[PBEsol] monoclinic CsTl3K4S4 in Pm (remark: doubtful: the cell and its end members may not have kept one structure): enthalpy of mixing ΔH_mix from the Pnma end members CsKS and TlKS = 15.30 meV per atom